First-principles data

At the MACE-MPA-0 (machine-learned potential) level, orthorhombic NiGe (space group Pnma) shows a cell volume V (Z = 4) of 109.7 Å³. At the r2SCAN level, YMg2Au3 (space group P-3m1) shows a cell volume V of 236.9 Å³, a number of atoms in the cell of 12 and a volume per atom of 19.74 Å³.